DFT results

[vdW-DF2] Ga4NP2As [Pmm2]: unit cell volume = 166.2 Å³, number of atoms in the cell = 8